Computed values

According to DFT-r2SCAN, Hf4NbSn3 in P-31m has a V/N of 21.3 Å³ per atom.

At the DFT (LDA) level, MoCr4Ga in F-43m shows a V/N of 12.1 Å³ per atom.